DFT results

r2SCAN run on Rb₆Au₂O (P2₁/c, #14) finished: minimum Rb–O interatomic distance = 2.71 Å, minimum Rb–Au interatomic distance = 3.45 Å